Calculated properties

Within r2SCAN with the gap of G₀W₀@r2SCAN, with independent particles, RuGaAl (space group Fdd2) (gap: G0W0, wavelength: 365, period: 100, width: 30, height: 150) is found to have a film RI at 365 nm of 3.47 and an extinction coefficient κ of the film at a wavelength of 365 nm of 2.35.